{"formula": "LaPdCuSn2", "sg": "P21/m", "xc": "DFT (PBEsol)", "volume of the conventional unit cell [Å³]": 215.1, "number of atoms in the cell": 10}
{"formula": "BaCaAg2Zn2", "sg": "P-3m1", "xc": "DFT (PBEsol)", "volume of the conventional unit cell [Å³]": 146.0, "number of formula units Z": 1, "volume per atom [Å³]": 24.34}
{"formula": "CuPt-ordered InGaSb2", "xc": "PET-MAD-S 1.6 (machine-learned potential)", "unit-cell volume (hexagonal axes) [Å³]": 384.2, "number of atoms in the cell": 12, "volume per atom [Å³]": 32.01}
{"formula": "CrWN2", "sg": "P-6m2", "xc": "PET-OMat-S (machine-learned potential)", "unit cell volume [Å³]": 38.27, "number of atoms in the cell": 4}
{"formula": "CrRuO4", "sg": "P2/c", "xc": "r2SCAN+U", "conventional cell volume (Z = 2) [Å³]": 120.8, "volume per atom [Å³]": 10.07}
{"formula": "LaGaCO", "sg": "R-3m", "xc": "r2SCAN meta-GGA", "volume of the unit cell (hexagonal axes) [Å³]": 376.0, "number of formula units Z": 6}
{"formula": "Zr3BiN", "sg": "Cmcm", "xc": "PET-OMat-S (machine-learned potential)", "volume of the conventional unit cell (Z = 4) [Å³]": 387.0}
{"formula": "TaVN2", "sg": "P3m1", "xc": "DFT (PBE)", "cell volume V [Å³]": 95.32, "number of atoms in the cell": 8}